First-principles data

[r2SCAN+rVV10] Ag2PoAt in P-1: mean Bader basin volume V_Bader of Ag = 23.0 Å³, mean Bader basin volume V_Bader of Po = 34.6 Å³, mean Bader basin volume V_Bader of At = 43.5 Å³
[r2SCAN] Ca2Sc3Pt4 in P21/c: mean Bader basin volume V_Bader of Ca = 13.6 Å³, mean Bader basin volume V_Bader of Sc = 11.1 Å³, mean Bader basin volume V_Bader of Pt = 31.7 Å³
[r2SCAN] Zr4GeSb7 in No. 6: mean Bader basin volume V_Bader of Zr = 15.6 Å³, mean Bader basin volume V_Bader of Ge = 21.5 Å³, mean Bader basin volume V_Bader of Sb = 28.3 Å³
[r2SCAN] K2Dy4Cu4Se9 in C2/m: mean Bader basin volume V_Bader of K = 20.6 Å³, mean Bader basin volume V_Bader of Dy = 16.2 Å³, mean Bader basin volume V_Bader of Cu = 14.6 Å³, mean Bader basin volume V_Bader of Se = 31.9 Å³
[r2SCAN] TiAg4S4 in No. 121: mean Bader basin volume V_Bader of Ag = 21.4 Å³, mean Bader basin volume V_Bader of Ti = 10.0 Å³, mean Bader basin volume V_Bader of S = 25.0 Å³
[r2SCAN+rVV10] Tl2CsSbO4 in No. 31: mean Bader basin volume V_Bader of Cs = 37.7 Å³, mean Bader basin volume V_Bader of Tl = 30.8 Å³, mean Bader basin volume V_Bader of Sb = 13.5 Å³, mean Bader basin volume V_Bader of O = 18.6 Å³
[r2SCAN+rVV10] Ba4In2Se2S5 in P4/mbm: mean Bader basin volume V_Bader of Ba = 26.6 Å³, mean Bader basin volume V_Bader of In = 18.7 Å³, mean Bader basin volume V_Bader of Se = 37.4 Å³, mean Bader basin volume V_Bader of S = 30.3 Å³
[r2SCAN] Y3Ru2Ge7 in Cmmm: mean Bader basin volume V_Bader of Y = 15.8 Å³, mean Bader basin volume V_Bader of Ru = 20.4 Å³, mean Bader basin volume V_Bader of Ge = 20.8 Å³
[r2SCAN] AgMg4Sc5 in No. 123: mean Bader basin volume V_Bader of Sc = 17.0 Å³, mean Bader basin volume V_Bader of Mg = 26.8 Å³, mean Bader basin volume V_Bader of Ag = 33.3 Å³
[r2SCAN] LaSiP3 in No. 14: mean Bader basin volume V_Bader of La = 21.9 Å³, mean Bader basin volume V_Bader of Si = 8.7 Å³, mean Bader basin volume V_Bader of P = 26.7 Å³
[r2SCAN] Ti2Ta2Zn in Fmmm: mean Bader basin volume V_Bader of Ti = 12.7 Å³, mean Bader basin volume V_Bader of Ta = 20.1 Å³, mean Bader basin volume V_Bader of Zn = 19.2 Å³
[r2SCAN] beta-tridymite SiO2 in No. 194: mean Bader basin volume V_Bader of Si = 2.6 Å³, mean Bader basin volume V_Bader of O = 18.7 Å³
[r2SCAN] Zr7Y in No. 225: mean Bader basin volume V_Bader of Y = 18.0 Å³, mean Bader basin volume V_Bader of Zr = 25.0 Å³
[r2SCAN] SrMgPt2In in I-4m2: mean Bader basin volume V_Bader of Sr = 18.8 Å³, mean Bader basin volume V_Bader of Mg = 6.4 Å³, mean Bader basin volume V_Bader of Pt = 32.0 Å³, mean Bader basin volume V_Bader of In = 22.1 Å³
[r2SCAN+U] VTiO4 in No. 8: mean Bader basin volume V_Bader of Ti = 6.9 Å³, mean Bader basin volume V_Bader of V = 7.0 Å³, mean Bader basin volume V_Bader of O = 13.4 Å³
[r2SCAN+rVV10] C6H2O2Cl4·3H2O in No. 2: mean Bader basin volume V_Bader of C = 8.0 Å³, mean Bader basin volume V_Bader of H = 1.8 Å³, mean Bader basin volume V_Bader of O = 16.9 Å³, mean Bader basin volume V_Bader of Cl = 27.1 Å³
[r2SCAN] CoPt4Cu in P4/mmm: mean Bader basin volume V_Bader of Co = 9.7 Å³, mean Bader basin volume V_Bader of Pt = 16.1 Å³, mean Bader basin volume V_Bader of Cu = 10.0 Å³
[r2SCAN] Pd5SrSb2 in No. 71: mean Bader basin volume V_Bader of Sr = 19.1 Å³, mean Bader basin volume V_Bader of Pd = 19.9 Å³, mean Bader basin volume V_Bader of Sb = 21.4 Å³
[r2SCAN] LiAcNH in P4/nmm: mean Bader basin volume V_Bader of Li = 3.4 Å³, mean Bader basin volume V_Bader of Ac = 23.6 Å³, mean Bader basin volume V_Bader of N = 17.7 Å³, mean Bader basin volume V_Bader of H = 12.9 Å³
[r2SCAN+rVV10] SbTe2Se6 in No. 12: mean Bader basin volume V_Bader of Sb = 20.2 Å³, mean Bader basin volume V_Bader of Te = 21.9 Å³, mean Bader basin volume V_Bader of Se = 30.4 Å³
[r2SCAN] AlNb6Te in No. 200: mean Bader basin volume V_Bader of Nb = 17.4 Å³, mean Bader basin volume V_Bader of Al = 14.8 Å³, mean Bader basin volume V_Bader of Te = 23.5 Å³
[r2SCAN] BeTa2P in No. 11: mean Bader basin volume V_Bader of Ta = 14.9 Å³, mean Bader basin volume V_Bader of Be = 5.1 Å³, mean Bader basin volume V_Bader of P = 18.5 Å³
[r2SCAN] CeCaK2F8 in No. 119: mean Bader basin volume V_Bader of K = 17.4 Å³, mean Bader basin volume V_Bader of Ca = 12.2 Å³, mean Bader basin volume V_Bader of Ce = 15.1 Å³, mean Bader basin volume V_Bader of F = 15.1 Å³
[r2SCAN+rVV10] PaCaCl6 in No. 148: mean Bader basin volume V_Bader of Ca = 13.3 Å³, mean Bader basin volume V_Bader of Pa = 19.6 Å³, mean Bader basin volume V_Bader of Cl = 32.7 Å³